Simulation summary

Crystal & Space group & Method & Remark & Result \\
\hline
ordered In$_{0.2}$Al$_{0.8}$ & #166 & r2SCAN meta-GGA & - & density 4.05 g/cm3; energy of cohesion 3.32 eV per atom; DOS at the Fermi level 0.41 per eV per atom \\
cubic Fe(111)/α-CaF$_{2}$(111) junction & - & r2SCAN+rVV10 & - & minimum interfacial distance 2.04 Å; interface dipole Δ 0.763 eV \\
Hf$_{2}$FeRh & #123 & r2SCAN meta-GGA & metallic, and in good metals electrons carry most of the heat & B/G 2.71; compressional wave velocity 4.44 km/s; transverse speed of sound 2.20 km/s; average sound velocity 2.47 km/s; T$_{Debye}$ 290 K; κ$_{L}$,min 0.76 W/m-K \\
Ag$_{2}$Zn$_{2}$F$_{7}$ & #2 & r2SCAN meta-GGA & - & convex hull distance ΔE$_{hull}$ 82 meV per atom; energy of cohesion 3.26 eV per atom; density 5.10 g/cm3 \\